Computed values

Calculations on LaYAu4 (space group P4/mmm, no. 123) with r²SCAN yield a formation energy per atom of -0.86 eV atom⁻¹. Calculations on In4SnGeS2 (space group I-4) with PET-OMAD-S+D3(BJ) (machine-learned potential) yield a formation energy per atom of -0.20 eV atom⁻¹.